Calculated properties

With r2SCAN, we obtain for RaGeF6 (space group R-3) an effective mass of electrons of 0.54 m_0. With r2SCAN, we obtain for Li10N3I (space group P-6m2) a formation energy per atom of -0.60 eV per atom.